First-principles data

## MnPtTe (R3m, #160), -1.5% uniaxial strain along [1-100]
DFT-r2SCAN results
D(E) averaged from about 0.4 eV below to about 0.4 eV above EF: 0.172 states/eV per atom
max. atomic spin moment ms: 4.289 μB

## LaYOs₄ (F4̄3m, #216), yttrium-site lutetium, 1 in 4
AM05 results
D(E) averaged from about 0.4 eV below to about 0.4 eV above EF: 1.119 states/eV per atom

## La₂YFe₂RuSi₆ (C2/m, #12)
DFT (LDA) results
D(E) averaged from about 0.4 eV below to about 0.4 eV above EF: 0.702 states/eV per atom

## Nb₂WCN₂ (Pm, #6)
DFT (LDA) results
D(E) averaged from about 0.4 eV below to about 0.4 eV above EF: 0.191 states/eV per atom

## Zr₂Pt₃PdSi₄ (P4̄m2, #115), neutral zirconium interstitial, 40-atom cell
DFT-PBEsol results
D(E) averaged from about 0.4 eV below to about 0.4 eV above EF: 0.441 states/eV per atom

## LaMoO₄ (I4₁/amd, #141), on the lattice of GdMoO4
PBEsol+U results
D(E) averaged from about 0.4 eV below to about 0.4 eV above EF: 0.493 states/eV per atom
spin polarization near the Fermi level: 51.82 %
max. atomic spin moment ms: 0.637 μB

## MgLu2B6 (P6/mmm), P6/mmm order with 67% unlike pairs
DFT-HSE06 results
D(E) averaged from about 0.4 eV below to about 0.4 eV above EF: 0.172 states/eV per atom

## Y₂Ni₂Cu₂ZnCd (Pc, #7), 2 + 2 superlattice
TASK results
D(E) averaged from about 0.4 eV below to about 0.4 eV above EF: 0.515 states/eV per atom